At the r²SCAN level, Sr<sub>2</sub>AuO<sub>2</sub>F (R-3m) shows a calculated density of 6.107 g/cm3, a mean nearest-neighbour (NN) spacing of 2.264 angstrom, a cell parameter a of 4.006 angstrom, a cell length c of 24.84 angstrom and an average of the 12 shortest interatomic distances from the F site of 2.964 angstrom.
At the r²SCAN level, La<sub>2</sub>Ni<sub>3</sub>ZnP<sub>4</sub> (P-4m2) shows a calculated density of 6.67 g/cm3.
According to r²SCAN, YTiF<sub>6</sub> (Fm-3m) ((110) biaxial strain, ε = +0.5%) has a calculated density of 2.915 g/cm3.
According to r²SCAN, Y<sub>2</sub>NS (R-3m) has a calculated density of 5.24 g/cm3, an E<sub>compound</sub> − E<sub>competing</sub> phases of 9 meV atom⁻¹, an atomisation energy per atom of 6.10 eV/atom and a total density of states (TDOS) at E<sub>F</sub> of 0.31 per eV per atom.
According to r²SCAN, Sr2ZnO2(SeO4) (P21/c) has a calculated density of 4.48 g/cm3, an E<sub>compound</sub> − E<sub>competing</sub> phases of 35 meV atom⁻¹ and an atomisation energy per atom of 4.47 eV/atom.
At the r2SCAN+rVV10 level, melt-quenched amorphous 76.5HfO<sub>2</sub>·23.5Sc<sub>2</sub>O<sub>3</sub> (remark: a learned potential made the glass) shows a mass density (ρ) of 7.63 g/cm3.
According to r²SCAN, NbN<sub>2</sub> (Immm) has a calculated density of 5.20 g/cm3, an E<sub>compound</sub> − E<sub>competing</sub> phases of 273 meV atom⁻¹, an atomisation energy per atom of 6.02 eV/atom and a total density of states (TDOS) at E<sub>F</sub> of 0.04 per eV per atom.
At the r2SCAN+rVV10 level, melt-quenched amorphous As<sub>19</sub>Te<sub>35</sub>Se<sub>41</sub>S<sub>5</sub> (remark: a learned potential made the glass) shows a mass density (ρ) of 4.895 g/cm3, a tensile modulus of 17.0 GPa, an average CN of 2.26, a bond length (mean) of 2.542 angstrom and a formation energy per atom (E<sub>form</sub>) of 0.0430 eV/atom.
At the r²SCAN level, Ba<sub>2</sub>MgTeS<sub>2</sub> (Pnma) shows a calculated density of 4.37 g/cm3, an E<sub>compound</sub> − E<sub>competing</sub> phases of 56 meV atom⁻¹ and an atomisation energy per atom of 4.34 eV/atom.
Experimentally, HfP (P63/mmc) has a density of 9.78 g/cm³ (hexagonal, theoretical density). At the r²SCAN level, TiP-type HfP shows a calculated density of 9.68 g/cm3, an E<sub>compound</sub> − E<sub>competing</sub> phases of -151 meV atom⁻¹, an atomisation energy per atom of 6.31 eV/atom and a total density of states (TDOS) at E<sub>F</sub> of 0.27 per eV per atom.
At the r²SCAN level, NaSr<sub>5</sub>Zn<sub>6</sub>O<sub>12</sub> (P2<sub>1</sub>) shows a calculated density of 5.34 g/cm3, an E<sub>compound</sub> − E<sub>competing</sub> phases of 28 meV atom⁻¹, an atomisation energy per atom of 4.33 eV/atom and a total density of states (TDOS) at E<sub>F</sub> of 0.24 per eV per atom.
At the r²SCAN level, Co<sub>8</sub>Ir (I4/mmm) shows a calculated density of 10.77 g/cm3, an atomisation energy per atom of 4.98 eV/atom and a total density of states (TDOS) at E<sub>F</sub> of 0.71 per eV per atom.